Simulation summary

Formula & Space group & Method & Result \\
\hline
CaInMoF6 & P-31c, #163 & r²SCAN+U and HSE06 & low-frequency dielectric constant 10.1 \\
AgSb4Te7 & P-3m1 & r²SCAN+rVV10 & DOS(EF) 0.35 per eV per atom \\